alpha-quartz silicon(IV) oxide (space group P3221), aluminum replacing silicon next to zirconium replacing silicon | HSE06 | magnetic moment (q = 0): 1 μ_B | magnetic moment (q = -1): 0 μ_B
beta-trisilicon tetranitride, boron replacing silicon next to germanium replacing silicon | HSE06 | magnetic moment (q = 0): 1 μ_B | magnetic moment (q = -1): 0 μ_B
wurtzite aluminium nitride, lithium replacing aluminum next to oxygen replacing nitrogen | HSE06 (remark: another spin is within 0.1 eV) | magnetic moment (q = +1): 2 μ_B
diamond-cubic germanium (space group Fd-3m), substitutional carbon impurity next to oxygen in an interstitial position | HSE06 | magnetic moment (q = 0): 0 μ_B
alpha-tin(II) oxide (space group P4/nmm), gallium replacing tin next to yttrium replacing tin | HSE06 | magnetic moment (q = +2): 0 μ_B | magnetic moment (q = 0): 0 μ_B
wurtzite zinc monoxide, gallium replacing zinc next to hydrogen in an interstitial position | HSE06 | magnetic moment (q = +2): 0 μ_B
B3 aluminium arsenide, oxygen replacing arsenic next to an arsenic vacancy | HSE06 (remark: the host may rearrange around O_As–v_As(+1); O_As–v_As can rearrange into a lower defect) | magnetic moment (q = +1): 1 μ_B
cassiterite (tin(IV) oxide), hydrogen in an interstitial position | HSE06 | magnetic moment (q = +1): 0 μ_B
cubic Y2O3 (space group Ia-3), F on O's site next to Hf on Y's site | HSE06 | magnetic moment (q = +2): 0 μ_B | magnetic moment (q = 0): 0 μ_B | magnetic moment (q = -1): 1 μ_B | magnetic moment (q = -2): 2 μ_B
Si2N2O (space group Cmc21), B on Si's site | HSE06 | magnetic moment (q = +1): 2 μ_B | magnetic moment (q = 0): 1 μ_B | magnetic moment (q = -1): 0 μ_B
anatase TiO2 (space group I41/amd), Mg on Ti's site next to Mg on Ti's site | HSE06 (remark: the host may rearrange around Mg_Ti–Mg_Ti(0); another spin is within 0.1 eV) | magnetic moment (q = 0): 2 μ_B
zincblende indium monophosphide, oxygen replacing phosphorus next to hydrogen in an interstitial position | HSE06 (remark: O_P–H_i(0) has rearranged away from the named sites) | magnetic moment (q = 0): 0 μ_B